formula; symmetry; theory; electron effective mass [m₀]
SrAgScSe2S; Cmcm, No. 63; r2SCAN; 0.88